Simulation summary

| Formula | Symmetry | System | Method | Remark | Formation energy [eV] |
|---|---|---|---|---|---|
| MoTaS2Se2 | P-6m2 | neutral Ta interstitial, 24-atom cell, from the pure elements | rev-vdW-DF2 | - | 0.40 |
| La2Zn7Ga | P-4m2 | neutral zinc monovacancy (site 4 of 5), relative to the pure elements, supercell of 30 atoms | r²SCAN | - | 1.40 |
| Li2HfTeO6 | R3 | neutral hafnium monovacancy, relative to the pure elements, supercell of 70 atoms | r²SCAN | - | 17.94 |
| LiRh4GaO8 | F-43m | neutral gallium antisite on the lithium site, relative to the pure elements, supercell of 56 atoms | GGA-PBEsol | - | 2.50 |
| SrAuZnGa2 | I-4m2 | neutral gold monovacancy, relative to the pure elements, supercell of 25 atoms | MACE-MPA-0 (machine-learned potential) | - | 1.36 |
| Sc7Si2Te2 | Imm2 | neutral silicon monovacancy, silicon-rich environment | r²SCAN | - | 3.04 |
| V6RuPd | Pm-3 | neutral ruthenium antisite on the vanadium site, relative to the pure elements, supercell of 32 atoms | r²SCAN+SOC | doubtful: it includes the strain energy of another functional's geometry | -0.01 |
| Y4Rh3Bi8 | P-4m2 | neutral rhodium antisite on the bismuth site (site 3 of 4), relative to the pure elements, supercell of 30 atoms | HSE | doubtful: it includes the strain energy of another functional's geometry | 2.29 |
| Mn3Ga2Si3O12 garnet | - | neutral oxygen monovacancy, oxygen-rich environment | r²SCAN+U | - | 5.95 |
| MgY2Al | P4/mmm | neutral aluminum monovacancy, relative to the pure elements, supercell of 32 atoms | PET-MAD-S 1.6 (machine-learned potential) | - | 1.98 |
| Nb7V | I4/mmm | neutral niobium monovacancy (next to 13 Nb and 1 V), supercell of 32 atoms, under vanadium-rich conditions | r²SCAN | - | 2.79 |
| Zr2IrPtSi2 | Pmn2_1 | neutral platinum antisite on the silicon site (next to 3 Ir, 1 Pt and 5 Zr), relative to the pure elements, supercell of 24 atoms | rMS-RPBEl | doubtful: it includes the strain energy of another functional's geometry | 1.51 |
| Ba5Pd2Bi | Fmmm | neutral palladium interstitial, relative to the pure elements, supercell of 32 atoms | HSE | doubtful: it includes the strain energy of another functional's geometry | -0.28 |
| YIrF6 | R-3 | neutral fluorine monovacancy, fluorine-rich environment | r²SCAN | - | 4.98 |
| YB2C | Pbam | neutral C vacancy, C-rich | r²SCAN | - | 2.63 |
| In7GaP6Sb2 | Cm | neutral indium monovacancy (site 2 of 5), relative to the pure elements, supercell of 32 atoms | DFT-LDA | doubtful: it includes the strain energy of another functional's geometry | 3.02 |